[DFT-HSE06] Cs2BaCl4 (space group Pbam, no. 55): computed energy gap = 6.26 eV